DFT results

C4H14Cl2N2OV (C2/c) / r2SCAN+rVV10 / calculated band gap: 2.2 eV
NbZrW (Imma), in the NbVW lattice / vdW-DF2 / calculated band gap: 0.0 eV